| compound | space group | theory | remark | result |
|---|---|---|---|---|
| orthorhombic BaBr2 | Pnma | optB88-vdW | - | unit-cell volume 407.2 Å³; number of atoms in the cell 12 |
| USbAs | P4/nmm | DFT (r2SCAN) | doubtful | conventional cell volume 149.8 Å³; number of atoms in the cell 6; volume per atom 24.97 Å³ |
| Mn2Zr2CGe2 | I4/mmm | DFT (PBEsol) | - | conventional cell volume (14 atoms) 197.5 Å³ |
| ordered Si0.5Sn0.5 | Cm | DFT (PBEsol) | - | conventional cell volume (12 atoms) 319.0 Å³; volume per atom 26.59 Å³ |
| ZnGe4S5 | I4/mmm | DFT (PBEsol) | - | unit cell volume (Z = 2) 369.2 Å³ |
| Si7Ge4Sn3 | Cm | DFT (PBE) | - | unit cell volume (Z = 2) 680.5 Å³; volume per atom 24.30 Å³ |
| Mg2CdZnO4 | Pmn2_1 | DFT (r2SCAN) | - | conventional cell volume 204.6 Å³; number of formula units Z 2 |
| ZrWMo2N4 | P2/m | AM05 | - | unit cell volume 82.52 Å³; number of formula units Z 1 |
| PdSnTe | F-43m | SevenNet-l3i5 (machine-learned potential) | - | cell volume V 297.6 Å³; number of atoms in the cell 12 |
| AlGaTeSSe | Pc | DFT (r2SCAN) | - | unit cell volume 576.9 Å³; number of formula units Z 4; volume per atom 28.84 Å³ |
| Ti2GaSb3 | P-4m2 | DFT (r2SCAN) | - | unit-cell volume (6 atoms) 121.7 Å³ |
| ordered Mg0.25Cd0.75Se0.75Te0.25 | Pmm2 | N12 | - | unit cell volume (8 atoms) 186.3 Å³ |
| HfPd3 | Pm-3m | LAK | - | unit cell volume (Z = 1) 66.79 Å³ |
| Ca10ZnCdO12 | C2/m | MACE-MPA-0 (machine-learned potential) | - | conventional cell volume 658.9 Å³; number of formula units Z 2 |
| WMn2InB4 | Pmmm | DFT (PBEsol) | - | unit cell volume 78.33 Å³; number of atoms in the cell 8 |
| CoNi3Ga | Cmmm | DFT (r2SCAN) | - | unit cell volume 222.0 Å³; number of atoms in the cell 20 |
| LiSbS2 | C2/c | DFT (PBEsol) | - | volume of the unit cell (Z = 4) 315.0 Å³ |
| W3IrB3 | Cmcm | DFT (r2SCAN) | - | cell volume (Z = 4) 309.4 Å³ |
| AlBSb2 | P-4m2 | DFT (r2SCAN) | - | cell volume V 94.70 Å³; number of formula units Z 1 |
| Al7P2As2Sb3 | R3m | hybrid DFT (HSE06) | - | unit-cell volume (hexagonal axes, Z = 3) 1042 Å³ |
| ArFeF4 | P21/c | r2SCAN+U | - | unit cell volume 212.6 Å³; number of formula units Z 2; volume per atom 17.72 Å³ |
| YbMnIn5 | P4/mmm | DFT (PBEsol) | - | cell volume (7 atoms) 157.4 Å³ |
| InSbO3 | P2_1/c | r2SCAN+rVV10 | - | volume of the conventional unit cell (Z = 8) 562.0 Å³ |
| Hf2N2O | C2/c | SevenNet-l3i5+D3(BJ) (machine-learned potential) | - | unit cell volume 247.6 Å³; number of atoms in the cell 20 |